DFT results

Formula, Symmetry, Theory, Result
tetragonal Sr₂ScTaO₆, P4/mmm, PW91, unit cell volume 136.1 Å³; number of formula units Z 1; volume per atom 13.61 Å³
cubic scandium digermanate, Fd3̄m, rigid-ion Morse (force field), cell volume 915.9 Å³; number of formula units Z 8
Rb2CoH5, Fmm2, r2SCAN, unit cell volume (32 atoms) 599.0 Å³
rhombohedral Ag₂TiTeO₆, R3, r2SCAN+rVV10, unit-cell volume (hexagonal axes) 389.1 Å³; number of atoms in the cell 30
orthorhombic Gd₂Ru₂In, Immm, r2SCAN, conventional cell volume (10 atoms) 217.4 Å³; volume per atom 21.74 Å³
tetragonal strontium gallium tantalate, I4/m, PET-OMat-S (machine-learned potential), cell volume V 253.5 Å³; number of atoms in the cell 20
keatite (silicon(IV) oxide), -, PET-OMat-S (machine-learned potential), conventional cell volume 523.3 Å³; number of formula units Z 12
SnGe3Pb10, R3m, PET-MAD-S 1.6 (machine-learned potential), conventional cell volume (hexagonal axes) 1544 Å³; number of atoms in the cell 42
orthorhombic TaNbP₂, Pmm2, PBE, volume of the unit cell 63.88 Å³; number of formula units Z 1
orthorhombic Sr₂HfTiO₆, Amm2, r2SCAN, unit-cell volume (20 atoms) 262.5 Å³; volume per atom 13.13 Å³
Ru2RhPt, P2/m, r2SCAN, unit cell volume (4 atoms) 55.91 Å³
orthorhombic TiZr₂O₆, Immm, SevenNet-0 (machine-learned potential), unit cell volume 193.2 Å³; number of atoms in the cell 18